Simulation summary

Rb3LaPm2O6 (C2/m) was studied in r²SCAN, where its ΔEf equals -2.8 eV per atom. Ta2FeRuAs2 (Pm) was studied in r2SCAN shifted to the HSE06 gap, where its theoretical offset of the absorption onset above the band gap equals 0.90 eV, its direct absorption onset at α = 10 μm⁻¹ equals 2.55 eV, its coefficient of direct absorption for 589 nm light equals 0.51 per μm and its limiting efficiency of a 0.5-micrometre-thick solar cell based on the direct absorption spectrum equals 12.3 %. Within r²SCAN, V7Mo (R-3m) is found to have a shear modulus of 30.2 GPa, a tensile modulus of 85.3 GPa, a Poisson's coefficient ν of 0.41, a density ρ of 6.89 g/cm³, a K of 166 GPa and an AU of 6.3. CsC3ON3 (P21/c) was studied in r²SCAN, where its Fröhlich coupling constant α for holes equals 17.9 and its mean polar LO phonon energy equals 17 meV. Within r²SCAN, La3RhPd2Sn3 (P-62m) is found to have a bare intraband plasma frequency ħω_p of 2.63 eV, a minimum principal-axis bare plasma energy ħω_p,min of 2.25 eV, a lowest plasmon energy of 13.07 eV, a solar absorptivity of the opaque material of 50 %, a daylight transmission at 10 nm thickness of 24 % and a width of the hyperbolic region of 0.00 eV. Within r2SCAN with HSE06 band edges, an O-for-F substitution in LiSbF6 (R-3) is found to have a zero-phonon line for hole capture in charge state -1 of 5.09 eV, a reorganization energy for hole capture by the q = -1 defect of 1.65 eV, an average phonon energy ⟨ħω⟩ for hole trapping at a defect of charge -1 of 66 meV, a lower-bound Huang-Rhys factor for capture of a hole by the defect with charge -1 of 25.1, a crossing-point barrier for nonradiative multiphonon hole capture by the center in charge state -1 of 1.79 eV and a PL peak position for radiative hole capture by the -1 charge state of 3.44 eV. Within r2SCAN with spin–orbit coupling, Ba2(BO3)I (P-3m1) is found to have a spin-orbit-induced spin splitting in the valence band of 0.00 meV, a valence-band spin-splitting coefficient α of 0.00 eV Å, a spin splitting ΔCB of 0.00 meV and a spin-splitting coefficient α for conduction electrons of 0.00 eV Å. Within r2SCAN with spin–orbit coupling, MnCuAu (I4mm) is found to have an orbital moment of Cu for c-axis magnetisation of 0.005 Bohr magnetons, an orbital moment of Au for c-axis magnetisation of 0.021 Bohr magnetons, an orbital moment per Cu atom (M ∥ a) of 0.002 Bohr magnetons and an orbital moment per Au atom (M ∥ a) of 0.035 Bohr magnetons.